Computed values

Q: What does r²SCAN give for GaNb6Ge (Pm-3)?
A: The energy above hull is 51 meV/atom, the cohesive energy is 5.95 eV/atom, the states at Fermi level is 1.47 per eV per atom, the unenhanced Sommerfeld coefficient is 27.60 mJ/(mol K²) and the density is 8.49 g/cm³.

Task: estimate the r2SCAN+rVV10 result for MgCaTe2 (R-3m).
Answer: vibrational entropy (50 K) 22.0 J/(mol K), vibrational entropy (100 K) 62.4 J/(mol K), vibrational entropy (200 K) 121.2 J/(mol K), vibrational entropy (298 K) 158.8 J/(mol K), vibrational entropy (600 K) 227.2 J/(mol K) and vibrational entropy (1000 K) 277.6 J/(mol K)

Task: estimate the r2SCAN+rVV10 result for AlPTe4 (P-42c).
Answer: isochoric heat capacity (50 K) 69.0 J/(mol K), isochoric heat capacity (100 K) 100.2 J/(mol K), isochoric heat capacity (200 K) 129.6 J/(mol K), isochoric heat capacity (298 K) 139.2 J/(mol K), isochoric heat capacity (600 K) 147.0 J/(mol K) and isochoric heat capacity (1000 K) 148.8 J/(mol K)

Task: estimate the r2SCAN, harmonic, at constant volume result for Y4Al2O (I4/mmm) (element: O).
Answer: harmonic heat capacity at 298 K by r2SCAN 161.0 J/(mol K)

Q: What does first-order quasi-harmonic phonons in HSE06 (with r2SCAN's k-mesh correction) give for Mg4P6ON12 (I-43m)?
A: The mean linear thermal expansion at 300 K by HSE06 is 3.3 10⁻⁶/K, the mean linear thermal expansion from 300 to 1000 K by HSE06 is 4.9 10⁻⁶/K, the mean Grüneisen parameter at 300 K by HSE06 is 0.73, the thermal pressure coefficient at 300 K by HSE06 is 1.50 MPa/K, the Reuss bulk modulus at 300 K by HSE06 is 151.3 GPa and the heat capacity at constant pressure at 300 K by HSE06 is 329 J/(mol K).

Task: estimate the r²SCAN result for CaPd3Cu8 (P3m1).
Answer: energy above hull 87 meV/atom, cohesive energy 3.92 eV/atom, states at Fermi level 0.34 per eV per atom, unenhanced Sommerfeld coefficient 9.7 mJ/(mol K²) and density 8.91 g/cm³

Q: What does r²SCAN give for Rh4MgCa2Sb3 (P-4m2)?
A: The energy above hull is 50 meV/atom, the cohesive energy is 4.29 eV/atom, the states at Fermi level is 0.57 per eV per atom, the unenhanced Sommerfeld coefficient is 13.4 mJ/(mol K²), the density is 7.12 g/cm³ and the formation energy with spin-orbit coupling is -0.758 eV/atom.

Task: estimate the PBEsol+DMFT result for Mo2Ge (P-3m1).
Answer: electronic heat capacity coefficient γ 6.408 mJ/(mol K²)

Q: What does r²SCAN give for MgY2Se3 (I4/mmm)?
A: The energy above hull is 68 meV/atom, the cohesive energy is 4.72 eV/atom, the states at Fermi level is 0.28 per eV per atom, the unenhanced Sommerfeld coefficient is 3.90 mJ/(mol K²) and the density is 5.29 g/cm³.

Task: estimate the PBEsol+DMFT result for Ru3VTe6 (R-3).
Answer: electronic heat capacity coefficient γ 12.18 mJ/(mol K²)

Q: What does r²SCAN give for Ga2Ag4MgSr (R-3m)?
A: The energy above hull is 126 meV/atom, the cohesive energy is 2.75 eV/atom, the states at Fermi level is 0.36 per eV per atom, the unenhanced Sommerfeld coefficient is 6.88 mJ/(mol K²) and the density is 6.90 g/cm³.

Q: What does r²SCAN give for Zr3NiPt2Ga2Al (Amm2)?
A: The energy above hull is 9 meV/atom, the cohesive energy is 5.67 eV/atom, the states at Fermi level is 0.22 per eV per atom, the unenhanced Sommerfeld coefficient is 4.68 mJ/(mol K²), the density is 9.65 g/cm³ and the formation energy with spin-orbit coupling is -0.962 eV/atom.

Q: What does PBEsol+DMFT give for TiC (P-6m2)?
A: The electronic heat capacity coefficient γ is 0.658 mJ/(mol K²).
In the lab, TiC (B1 (NaCl type), Fm-3m) shows a Sommerfeld coefficient of 0.51 mJ/(mol K²).

Q: What does PBEsol+DMFT give for Ti4AlN2O (Amm2)?
A: The electronic heat capacity coefficient γ is 12.088 mJ/(mol K²).

Q: What does r2SCAN+U+rVV10 give for CuAgLiBr4 (Imma)?
A: The energy above hull is 49 meV/atom, the states at Fermi level is 0.09 per eV per atom, the unenhanced Sommerfeld coefficient is 1.47 mJ/(mol K²) and the density is 5.11 g/cm³.

Task: estimate the r²SCAN result for Cu3CoLa4 (P4/mmm).
Answer: energy above hull 72 meV/atom, cohesive energy 4.08 eV/atom, states at Fermi level 0.82 per eV per atom, unenhanced Sommerfeld coefficient 15.52 mJ/(mol K²) and density 6.99 g/cm³